Calculated properties

Q: What does r²SCAN give for AlBN2 (Pmc2_1)?
A: The volume of the unit cell (8 atoms) is 64.33 Å³.

Task: estimate the GGA-PBEsol result for AlTiW (Fmm2).
Answer: volume of the unit cell 563.1 Å³ and number of atoms in the cell 36

Q: What does GGA-PBEsol give for HfMg2N4Zr (P2/m)?
A: The volume of the unit cell (8 atoms) is 89.71 Å³.

Q: What does LDA give for SnSiO4 (C2)?
A: The volume of the unit cell (24 atoms) is 411.8 Å³ and the volume per atom is 17.16 Å³.